Simulation summary

compound & symmetry & method & remark & magnetic moment per formula unit [μB] \\
\hline
FeCu & P4/mmm & PBEsol & - & 2.51 \\
CuMg$_5$Ni$_2$O$_8$ & P4/mmm & r²SCAN & doubtful; other calculations of this phase find no net moment & 3.03 \\
TaRe3Al4 & P4mm & r²SCAN & - & 0.00 \\
SSc$_4$Se$_3$ & Cmmm & r²SCAN & - & 0.00 \\
(Br2)(NH3)2 & R-3m & r2SCAN+D4 & - & 0.00 \\
NaTl & Cmcm & r²SCAN & - & 0.00 \\
Mg$_2$MnO$_6$W & R3 & r2SCAN+U & - & 0.00 \\
CrFeNi$_2$ & Pmmm & PBEsol & - & 0.00 \\